Q: What does DD-RSH-CAM with spin-orbit coupling give for Ca6N3IBr2 (P-3m1)?
A: The computed DD-RSH-CAM direct–fundamental gap difference E_g,dir − E_g is 0.00 eV.